tantalum rhodium germanide (TaRhGe) [Pnma] was studied in HSE06 + SOC, where its intrinsic σ/τ along the a axis at room temperature equals 40 ×10¹⁸ per Ω m s, its intrinsic σ/τ along the a axis at 600 K equals 43 ×10¹⁸ per Ω m s, its intrinsic σ/τ along the a axis at 900 K equals 46 ×10¹⁸ per Ω m s, its ratio of b-axis electrical conductivity to relaxation time at room temperature without doping equals 59 ×10¹⁸ per Ω m s, its ratio of b-axis electrical conductivity to relaxation time at 600 K without doping equals 67 ×10¹⁸ per Ω m s and its ratio of b-axis electrical conductivity to relaxation time at 900 K without doping equals 75 ×10¹⁸ per Ω m s.

Cu2ZnSiSe2S2 [C2] was studied in r2SCAN + SOC, where its intrinsic conductivity normalised by the scattering time τ along the axis of highest σ at 900 K equals 0.0042 ×10¹⁸ per Ω m s, its undoped electrical conductivity over relaxation time along the second principal axis at 900 K equals 0.0041 ×10¹⁸ per Ω m s and its smallest principal value of intrinsic σ/τ at 900 K equals 0.0033 ×10¹⁸ per Ω m s.

CaGa2P2 [P63/mmc] was studied in r2SCAN + SOC (remark: The undoped crystal's own electrons and holes change the coefficient by 10 μV/K or more up to 10¹⁸ per cm³ at 600 K and up to 10¹⁹ at 900 K, and the second set's often at heavier doping and lower temperature too. Those values hang on the gap, and on giving electrons and holes the same relaxation time. r2SCAN usually makes a gap too narrow. HSE06 gives these bands a gap of 0.76 eV), where its intrinsic σ/τ along the a axis at room temperature equals 0.00033 ×10¹⁸ per Ω m s, its intrinsic σ/τ along the a axis at 600 K equals 0.074 ×10¹⁸ per Ω m s, its intrinsic σ/τ along the a axis at 900 K equals 0.56 ×10¹⁸ per Ω m s, its σcc/τ at zero doping and T = 300 K equals 0.00055 ×10¹⁸ per Ω m s, its σcc/τ at zero doping and T = 600 K equals 0.12 ×10¹⁸ per Ω m s and its σcc/τ at zero doping and T = 900 K equals 0.89 ×10¹⁸ per Ω m s.

Within r2SCAN + SOC, Ag2InGaTe4 [I-4] (remark: The undoped crystal's own electrons and holes change the coefficient by 10 μV/K or more up to 10¹⁸ per cm³ at 600 K and up to 10¹⁹ at 900 K, and the second set's often at heavier doping and lower temperature too. Those values hang on the gap, and on giving electrons and holes the same relaxation time. r2SCAN usually makes a gap too narrow. HSE06 gives these bands a gap of 0.93 eV) is found to have an intrinsic σ/τ along the a axis at room temperature of 2.9e-05 ×10¹⁸ per Ω m s, an intrinsic σ/τ along the a axis at 600 K of 0.015 ×10¹⁸ per Ω m s, an intrinsic σ/τ along the a axis at 900 K of 0.15 ×10¹⁸ per Ω m s, a σcc/τ at zero doping and T = 300 K of 3.4e-05 ×10¹⁸ per Ω m s, a σcc/τ at zero doping and T = 600 K of 0.016 ×10¹⁸ per Ω m s and a σcc/τ at zero doping and T = 900 K of 0.16 ×10¹⁸ per Ω m s.

AgInGeSe4 [I-4] was studied in r2SCAN + SOC, where its intrinsic σ/τ at 900 K equals 0.0027 ×10¹⁸ per Ω m s.

Sn5SeS4 [C2/m] was studied in r2SCAN + SOC (remark: The undoped crystal's own electrons and holes change the coefficient by 10 μV/K or more up to 10¹⁹ per cm³ at 300 K, up to 10²⁰ at 600 K and up to 10²⁰ at 900 K, and the second set's often at heavier doping and lower temperature too. Those values, of which some even have their sign reversed, hang on the gap, and on giving electrons and holes the same relaxation time. r2SCAN usually makes a gap too narrow. HSE06 gives these bands a gap of 0.13 eV), where its smallest principal value of intrinsic σ/τ at room temperature equals 0.65 ×10¹⁸ per Ω m s, its smallest principal value of intrinsic σ/τ at 600 K equals 5.7 ×10¹⁸ per Ω m s and its smallest principal value of intrinsic σ/τ at 900 K equals 14 ×10¹⁸ per Ω m s.

FeSi-type PdGa was studied in HSE06 + SOC, where its intrinsic σ/τ at room temperature equals 500 ×10¹⁸ per Ω m s, its intrinsic σ/τ at 600 K equals 500 ×10¹⁸ per Ω m s and its intrinsic σ/τ at 900 K equals 500 ×10¹⁸ per Ω m s.

Within r2SCAN + SOC, Ag8SF6 [R-3] (remark: The undoped crystal's own electrons and holes change the coefficient by 10 μV/K or more up to 10¹⁸ per cm³ at 300 K, up to 10²⁰ at 600 K and up to 10²⁰ at 900 K, and the second set's often at heavier doping and lower temperature too. Those values, of which some even have their sign reversed, hang on the gap, and on giving electrons and holes the same relaxation time. r2SCAN usually makes a gap too narrow. HSE06 gives these bands a gap of 1.08 eV) is found to have an intrinsic σ/τ at room temperature of 0.0073 ×10¹⁸ per Ω m s, an intrinsic σ/τ at 600 K of 0.40 ×10¹⁸ per Ω m s and an intrinsic σ/τ at 900 K of 1.8 ×10¹⁸ per Ω m s.

Within r2SCAN + SOC, magnesium mercury telluride (MgHg4Te5) [I-4m2] (remark: The undoped crystal's own electrons and holes change the coefficient by 10 μV/K or more up to 10¹⁹ per cm³ at 300 K, up to 10¹⁹ at 600 K and up to 10²⁰ at 900 K, and the second set's often at heavier doping and lower temperature too. Those values, of which some even have their sign reversed, hang on the gap, and on giving electrons and holes the same relaxation time. r2SCAN can close a real gap. HSE06 gives these bands a gap of 0.22 eV) is found to have an intrinsic σ/τ along the a axis at room temperature of 0.47 ×10¹⁸ per Ω m s, an intrinsic σ/τ along the a axis at 600 K of 1.3 ×10¹⁸ per Ω m s, an intrinsic σ/τ along the a axis at 900 K of 2.3 ×10¹⁸ per Ω m s, a σcc/τ at zero doping and T = 300 K of 0.33 ×10¹⁸ per Ω m s, a σcc/τ at zero doping and T = 600 K of 0.97 ×10¹⁸ per Ω m s and a σcc/τ at zero doping and T = 900 K of 1.8 ×10¹⁸ per Ω m s.

tin sulfide (Sn2S3) [P2_1/m] was studied in r2SCAN + SOC (remark: The undoped crystal's own electrons and holes change the coefficient by 10 μV/K or more up to 10¹⁸ per cm³ at 600 K and up to 10¹⁹ at 900 K, and the second set's often at heavier doping and lower temperature too. Those values, of which some even have their sign reversed, hang on the gap, and on giving electrons and holes the same relaxation time. r2SCAN usually makes a gap too narrow. HSE06 gives these bands a gap of 0.95 eV), where its intrinsic σ/τ at 600 K equals 0.032 ×10¹⁸ per Ω m s and its intrinsic σ/τ at 900 K equals 0.36 ×10¹⁸ per Ω m s.

Within HSE06 + SOC, AgBi2Se3Cl [P2_1/m] is found to have an intrinsic conductivity normalised by the scattering time τ along the axis of highest σ at 600 K of 0.0051 ×10¹⁸ per Ω m s, an intrinsic conductivity normalised by the scattering time τ along the axis of highest σ at 900 K of 0.13 ×10¹⁸ per Ω m s, an undoped electrical conductivity over relaxation time along the second principal axis at 600 K of 0.0030 ×10¹⁸ per Ω m s, an undoped electrical conductivity over relaxation time along the second principal axis at 900 K of 0.084 ×10¹⁸ per Ω m s, a smallest principal value of intrinsic σ/τ at 600 K of 0.0025 ×10¹⁸ per Ω m s and a smallest principal value of intrinsic σ/τ at 900 K of 0.061 ×10¹⁸ per Ω m s.

barium yttrium silver telluride (BaYAgTe3) [Cmcm] was studied in r2SCAN + SOC (remark: The undoped crystal's own electrons and holes change the coefficient by 10 μV/K or more up to 10¹⁸ per cm³ at 900 K, and the second set's often at heavier doping and lower temperature too. Those values hang on the gap, and on giving electrons and holes the same relaxation time. r2SCAN usually makes a gap too narrow. HSE06 gives these bands a gap of 1.09 eV), where its intrinsic σ/τ along the a axis at 600 K equals 0.0018 ×10¹⁸ per Ω m s, its intrinsic σ/τ along the a axis at 900 K equals 0.046 ×10¹⁸ per Ω m s, its ratio of b-axis electrical conductivity to relaxation time at 600 K without doping equals 0.00068 ×10¹⁸ per Ω m s, its ratio of b-axis electrical conductivity to relaxation time at 900 K without doping equals 0.019 ×10¹⁸ per Ω m s, its σcc/τ at zero doping and T = 600 K equals 0.00092 ×10¹⁸ per Ω m s and its σcc/τ at zero doping and T = 900 K equals 0.024 ×10¹⁸ per Ω m s.

La2HfN2Se2 [I4/mmm] was studied in HSE06 + SOC, where its intrinsic σ/τ at 900 K equals 0.00034 ×10¹⁸ per Ω m s.

Ba2Bi2O2Se3 [C2/m] was studied in HSE06 + SOC, where its intrinsic conductivity normalised by the scattering time τ along the axis of highest σ at 900 K equals 0.0037 ×10¹⁸ per Ω m s, its undoped electrical conductivity over relaxation time along the second principal axis at 900 K equals 0.0014 ×10¹⁸ per Ω m s and its smallest principal value of intrinsic σ/τ at 900 K equals 0.00039 ×10¹⁸ per Ω m s.

calcium indium nitride (Ca4In2N) [I4_1/amd] was studied in r2SCAN + SOC (remark: The undoped crystal's own electrons and holes change the coefficient by 10 μV/K or more up to 10²⁰ per cm³ at 300 K, up to 10²¹ at 600 K and up to 10²¹ at 900 K, and the second set's often at heavier doping and lower temperature too. Those values hang on the overlap, and on giving electrons and holes the same relaxation time. r2SCAN can close a real gap. HSE06 gives these bands no gap), where its intrinsic σ/τ along the a axis at room temperature equals 170 ×10¹⁸ per Ω m s, its intrinsic σ/τ along the a axis at 600 K equals 180 ×10¹⁸ per Ω m s, its intrinsic σ/τ along the a axis at 900 K equals 180 ×10¹⁸ per Ω m s, its σcc/τ at zero doping and T = 300 K equals 41 ×10¹⁸ per Ω m s, its σcc/τ at zero doping and T = 600 K equals 39 ×10¹⁸ per Ω m s and its σcc/τ at zero doping and T = 900 K equals 38 ×10¹⁸ per Ω m s.

Within r2SCAN + SOC, Ba3Si4P6 [P2_1/m] (remark: The undoped crystal's own electrons and holes change the coefficient by 10 μV/K or more up to 10¹⁹ per cm³ at 900 K, and the second set's often at heavier doping and lower temperature too. Those values hang on the gap, and on giving electrons and holes the same relaxation time. r2SCAN usually makes a gap too narrow. HSE06 gives these bands a gap of 1.08 eV) is found to have an intrinsic conductivity normalised by the scattering time τ along the axis of highest σ at 600 K of 0.0096 ×10¹⁸ per Ω m s, an intrinsic conductivity normalised by the scattering time τ along the axis of highest σ at 900 K of 0.18 ×10¹⁸ per Ω m s, an undoped electrical conductivity over relaxation time along the second principal axis at 600 K of 0.0033 ×10¹⁸ per Ω m s, an undoped electrical conductivity over relaxation time along the second principal axis at 900 K of 0.059 ×10¹⁸ per Ω m s, a smallest principal value of intrinsic σ/τ at 600 K of 0.0030 ×10¹⁸ per Ω m s and a smallest principal value of intrinsic σ/τ at 900 K of 0.041 ×10¹⁸ per Ω m s.

strontium yttrium copper selenide (SrYCuSe3) [Cmcm] was studied in HSE06 + SOC, where its intrinsic σ/τ at 900 K equals 5.4e-05 ×10¹⁸ per Ω m s.

Within r2SCAN + SOC, dysprosium silver telluride (DyAgTe2) [P-42_1m] (remark: The undoped crystal's own electrons and holes change the coefficient by 10 μV/K or more up to 10¹⁸ per cm³ at 900 K, and the second set's often at heavier doping and lower temperature too. Those values hang on the gap, and on giving electrons and holes the same relaxation time. r2SCAN usually makes a gap too narrow. In the DFT code and without spin-orbit coupling, HSE06 gives these bands a gap of 1.42 eV) is found to have an intrinsic σ/τ along the a axis at 600 K of 0.00021 ×10¹⁸ per Ω m s, an intrinsic σ/τ along the a axis at 900 K of 0.011 ×10¹⁸ per Ω m s, a σcc/τ at zero doping and T = 600 K of 0.00031 ×10¹⁸ per Ω m s and a σcc/τ at zero doping and T = 900 K of 0.018 ×10¹⁸ per Ω m s.

Ag2GeTe2Se [Cmc2_1] was studied in HSE06 + SOC, where its σcc/τ at zero doping and T = 300 K equals 0.00013 ×10¹⁸ per Ω m s, its σcc/τ at zero doping and T = 600 K equals 0.052 ×10¹⁸ per Ω m s and its σcc/τ at zero doping and T = 900 K equals 0.40 ×10¹⁸ per Ω m s.

Within HSE06 + SOC, BaCaMgBi2 intermetallic [Cmc2_1] is found to have an intrinsic σ/τ at room temperature of 0.10 ×10¹⁸ per Ω m s, an intrinsic σ/τ at 600 K of 0.74 ×10¹⁸ per Ω m s and an intrinsic σ/τ at 900 K of 1.8 ×10¹⁸ per Ω m s.

beta-KBiSe2 was studied in r2SCAN + SOC (remark: The undoped crystal's own electrons and holes change the coefficient by 10 μV/K or more up to 10¹⁹ per cm³ at 900 K, and the second set's often at heavier doping and lower temperature too. Those values, of which some even have their sign reversed, hang on the gap, and on giving electrons and holes the same relaxation time. r2SCAN usually makes a gap too narrow. HSE06 gives these bands a gap of 1.17 eV), where its intrinsic σ/τ at 600 K equals 0.0018 ×10¹⁸ per Ω m s and its intrinsic σ/τ at 900 K equals 0.062 ×10¹⁸ per Ω m s.

Within HSE06 + SOC, lanthanum titanium germanide (LaTiGe3) [P6_3/mmc] is found to have an intrinsic σ/τ at room temperature of 170 ×10¹⁸ per Ω m s, an intrinsic σ/τ at 600 K of 180 ×10¹⁸ per Ω m s and an intrinsic σ/τ at 900 K of 180 ×10¹⁸ per Ω m s.

lithium neodymium antimonide (Li3NdSb2) [P-3m1] was studied in HSE06, where its intrinsic σ/τ at room temperature equals 0.51 ×10¹⁸ per Ω m s, its intrinsic σ/τ at 600 K equals 2.6 ×10¹⁸ per Ω m s and its intrinsic σ/τ at 900 K equals 5.7 ×10¹⁸ per Ω m s.

Within HSE06 + SOC, AgBiSCl2 [Cmcm] is found to have an intrinsic σ/τ along the a axis at 900 K of 0.00094 ×10¹⁸ per Ω m s, a ratio of b-axis electrical conductivity to relaxation time at 900 K without doping of 0.00023 ×10¹⁸ per Ω m s and a σcc/τ at zero doping and T = 900 K of 0.00057 ×10¹⁸ per Ω m s.

DyAuGe [P63mc] was studied in r2SCAN + SOC (remark: The undoped crystal's own electrons and holes change the coefficient by 10 μV/K or more up to 10²⁰ per cm³ at 300 K, up to 10²⁰ at 600 K and up to 10²⁰ at 900 K, and the second set's often at heavier doping and lower temperature too. Those values, of which some even have their sign reversed, hang on the overlap, and on giving electrons and holes the same relaxation time. r2SCAN can close a real gap. In the DFT code and without spin-orbit coupling, HSE06 gives these bands no gap), where its intrinsic σ/τ at room temperature equals 26 ×10¹⁸ per Ω m s, its intrinsic σ/τ at 600 K equals 31 ×10¹⁸ per Ω m s and its intrinsic σ/τ at 900 K equals 37 ×10¹⁸ per Ω m s.

Within r2SCAN + SOC, BaLaAgTeS2 [Cmcm] is found to have an intrinsic σ/τ along the a axis at 900 K of 0.0019 ×10¹⁸ per Ω m s, a ratio of b-axis electrical conductivity to relaxation time at 900 K without doping of 0.00015 ×10¹⁸ per Ω m s and a σcc/τ at zero doping and T = 900 K of 0.00057 ×10¹⁸ per Ω m s.

Within r2SCAN + SOC, niobium ruthenium germanide (Nb2Ru3Ge2) [R3m] (remark: The undoped crystal's own electrons and holes change the coefficient by 10 μV/K or more up to 10¹⁸ per cm³ at 300 K, up to 10¹⁹ at 600 K and up to 10²⁰ at 900 K, and the second set's often at heavier doping and lower temperature too. Those values, of which some even have their sign reversed, hang on the gap, and on giving electrons and holes the same relaxation time. HSE06 gives these bands a gap of 0.69 eV) is found to have an intrinsic σ/τ at room temperature of 0.021 ×10¹⁸ per Ω m s, an intrinsic σ/τ at 600 K of 0.70 ×10¹⁸ per Ω m s and an intrinsic σ/τ at 900 K of 2.9 ×10¹⁸ per Ω m s.

Within HSE06 + SOC, mercury cadmium telluride (HgCdTe2) [P-4m2] is found to have an intrinsic σ/τ along the a axis at room temperature of 0.00020 ×10¹⁸ per Ω m s, an intrinsic σ/τ along the a axis at 600 K of 0.039 ×10¹⁸ per Ω m s, an intrinsic σ/τ along the a axis at 900 K of 0.27 ×10¹⁸ per Ω m s, a σcc/τ at zero doping and T = 300 K of 0.00019 ×10¹⁸ per Ω m s, a σcc/τ at zero doping and T = 600 K of 0.037 ×10¹⁸ per Ω m s and a σcc/τ at zero doping and T = 900 K of 0.26 ×10¹⁸ per Ω m s.

Within r2SCAN + SOC, MgPt3O6 [Cmmm] (remark: The undoped crystal's own electrons and holes change the coefficient by 10 μV/K or more up to 10¹⁹ per cm³ at 600 K and up to 10²⁰ at 900 K, and the second set's often at heavier doping and lower temperature too. Those values hang on the gap, and on giving electrons and holes the same relaxation time. r2SCAN usually makes a gap too narrow. HSE06 gives these bands a gap of 1.21 eV) is found to have an intrinsic σ/τ at room temperature of 0.0011 ×10¹⁸ per Ω m s, an intrinsic σ/τ at 600 K of 0.30 ×10¹⁸ per Ω m s and an intrinsic σ/τ at 900 K of 2.3 ×10¹⁸ per Ω m s.

Within r2SCAN + SOC, strontium aluminum silicide (SrAl2Si2) [P-3m1] (remark: The undoped crystal's own electrons and holes change the coefficient by 10 μV/K or more up to 10²⁰ per cm³ at 300 K, up to 10²⁰ at 600 K and up to 10²¹ at 900 K, and the second set's often at heavier doping and lower temperature too. Those values, of which some even have their sign reversed, hang on the overlap, and on giving electrons and holes the same relaxation time. r2SCAN can close a real gap. HSE06 gives these bands no gap) is found to have an intrinsic σ/τ at room temperature of 27 ×10¹⁸ per Ω m s, an intrinsic σ/τ at 600 K of 32 ×10¹⁸ per Ω m s and an intrinsic σ/τ at 900 K of 39 ×10¹⁸ per Ω m s.

Within HSE06 + SOC, LiNbO3-type PbZnO3 [R3c] is found to have an intrinsic σ/τ at 900 K of 0.011 ×10¹⁸ per Ω m s.

Cu3POSe3 [Cm] was studied in r2SCAN + SOC (remark: The undoped crystal's own electrons and holes change the coefficient by 10 μV/K or more up to 10¹⁸ per cm³ at 600 K and up to 10¹⁹ at 900 K, and the second set's often at heavier doping and lower temperature too. Those values, of which some even have their sign reversed, hang on the gap, and on giving electrons and holes the same relaxation time. r2SCAN usually makes a gap too narrow. HSE06 gives these bands a gap of 1.28 eV), where its intrinsic σ/τ at room temperature equals 7.8e-05 ×10¹⁸ per Ω m s, its intrinsic σ/τ at 600 K equals 0.027 ×10¹⁸ per Ω m s and its intrinsic σ/τ at 900 K equals 0.25 ×10¹⁸ per Ω m s.